Formula & Space group & Case & Theory & Plasma energy in r2SCAN, with any correction for spin-orbit coupling [eV] \\
\hline
tetragonal Pd$_5$Au$_6$Sb & P4/mmm & spin-orbit: if heavy & the bands' velocities (r2SCAN, with PBEsol's spin-orbit correction) & 4.72 \\